Formula; Space group; Case; Method; Remark; Result
AuSb4Te7; P-3m1; substitutional Sn impurity at the Sb site (Sn_Sb) (site 2 of 2), sublattice concentration 1/12; rVV10; -; substitution energy -0.28 eV
Ni7Ca3C2; R-3m; -; r2SCAN meta-GGA; -; "elastic stiffness constant C11 195 GPa; elastic stiffness constant C12 101 GPa; elastic stiffness constant C13 56.1 GPa; elastic stiffness constant C33 233 GPa; elastic stiffness constant C44 44.2 GPa; elastic stiffness constant C14 4.6 GPa"
PuTl4Cl7; C2/m; -; HSE06 hybrid DFT; -; theoretical Eg (direct) 3.66 eV
Au2Pt7Sr3; R-3m; -; r2SCAN meta-GGA; -; "Drude plasma frequency 3.15 eV; √⟨v_F²⟩ 3.61 ×10⁵ m/s; ρλ 19.5 ×10⁻¹⁶ Ω m²; ωp,min 2.82 eV; Drude plasma energy (maximum over directions) 3.30 eV; electrical resistivity times electron mean free path (ρ·λ) for transport along the best axis 18.6 ×10⁻¹⁶ Ω m²"
(101)-oriented Bi2Se3 surface; P2_1/m; top layer Bi2Se3, then Bi2Se3; r²SCAN+rVV10; -; "E − E_VBM of occupied surface states 0.18 eV; half the trace of the surface stress tensor (tensile positive) -0.1 N/m"
MgSrF4; P2_1/c; -; r²SCAN shifted to the HSE06 gap; -; "energy at which direct absorption first reaches 1 per micrometre 9.09 eV; theoretical absorption onset energy minus bandgap 0.08 eV; energy at which direct absorption first reaches 10 per micrometre 9.76 eV; coefficient of direct absorption for 589 nm light 0.00 per μm; η_max of an ideal 0.5 μm thick solar cell (direct transitions only) 0.0 %"
TlIn2VCl6; P21/c; -; r²SCAN+U+rVV10; -; "average QTAIM charge of Tl 0.73 e; average QTAIM charge of In 0.83 e; average QTAIM charge of V 1.76 e; average QTAIM charge of Cl -0.69 e"
InTe; R3m; T/K = 600; r²SCAN+rVV10; -; "lattice thermal conductivity along the a axis 3.1 W m⁻¹ K⁻¹; κL along b 3.1 W m⁻¹ K⁻¹; lattice thermal conductivity along the c axis 0.63 W m⁻¹ K⁻¹"
Au3Zr2Mg; -; (101)-oriented slab, ~12 Å thick ({301} of the parent tetragonal lattice), outermost Au replaced by Hg; HSE06 hybrid DFT; -; theoretical band gap 0.00 eV
CrB-type YbSi; Cmcm; -; r2SCAN meta-GGA; metallic, and in good metals electrons carry most of the heat; "B/G 1.34; P-wave velocity VP 4.21 km/s; shear sound velocity 2.58 km/s; average sound speed v_avg 2.84 km/s; TD 303 K; amorphous limit of the lattice thermal conductivity 0.67 W m⁻¹ K⁻¹"
Sn2RuLa; Cmcm; -; r2SCAN meta-GGA; -; "unscreened plasma energy of the conduction electrons 3.16 eV; smallest principal Drude plasma energy ħω_p 2.57 eV; ħω of the lowest plasmon 14.55 eV; percentage of solar radiation absorbed by an opaque slab 48 %; luminous transmittance of a 10 nm thick film 24 %; energy width ΔE of the hyperbolic window 0.00 eV"
BeZnTe2; P3m1; -; r²SCAN+rVV10; -; "energy above the convex hull 34 meV atom⁻¹; energy of cohesion 3.11 eV atom⁻¹; mass density 5.42 g/cm^3; ΔEf with SOC -0.453 eV atom⁻¹"